Calculated properties

compound, symmetry, system, functional, remark, result
Pt5Cu7, C2/m, -, PET-OMat-S (machine-learned potential), -, average volume per atom 13.6 Å^3/atom
Sc3ReN4, No. 221, -, GGA-PBEsol, -, bulk modulus K 256 GPa
C10H13BrO4S, No. 2, -, r2SCAN+rVV10, -, Br quadrupolar coupling constant C_Q (absolute value) 579 MHz; highest pure quadrupole resonance frequency of bromine 289 MHz
V3BO6, No. 62, -, r2SCAN+U, -, bulk modulus divided by modulus of rigidity 1.94; compressional wave velocity 8.67 km s⁻¹; S-wave velocity V_S 4.79 km s⁻¹; average sound velocity 5.33 km s⁻¹; T_Debye 746 K; theoretical minimum κ_L 2.2 W/mK
Cu, -, F_i diffusion, r²SCAN, -, migration barrier for 3D percolation 0.20 eV
Cr2AlC(10-10) [P63/mmc] on ScPO4(100) [I41/amd], -, -, r2SCAN+rVV10, this method failed a lab check: work of separation, separation work 0.51 J/m2
CuMg2Ta2O8, No. 15, -, HSE, -, calculated minimum direct band gap 3.53 eV; calculated band gap with SOC 3.52 eV
Zr2SnC MAX phase, -, -, r²SCAN, -, average volume per atom 18.1 Å^3/atom
Ba(AsF6)(BF4), No. 62, "(100) facet, 3 F termination above F, As and 3 F, from the bulk band edges", r²SCAN, -, valence band maximum below the vacuum level 11.08 eV
Tl3Cu3Ta2S8, No. 5, -, r2SCAN+rVV10 and r2SCAN, -, maximum longitudinal piezoelectric stress coefficient 0.11 C/m²; maximum d_33 over all directions 5.7 pC/N; largest shear piezoelectric modulus d 16.5 pC/N; abs(d_h) 2.9 pC/N; piezoelectric voltage constant g_33 maximized over crystal orientation 38.6 mV m/N; largest squared thickness coupling factor 0.2 %
rutile GeO2, No. 136, defect pair of a vacancy on the germanium sublattice and a hydrogen interstitial, PBE0, v_Ge–H_i can rearrange into a lower defect; v_Ge(-4) may not be converged; v_Ge can rearrange into a lower defect, pair binding energy for V_Ge′′′′ + H_i^• ⇌ (V_Ge–H_i)′′′ (energy cost of separating the pair) 3.46 eV
C4H4O2, P21, -, HSE, -, calculated minimum direct band gap 4.94 eV; calculated band gap with SOC 4.94 eV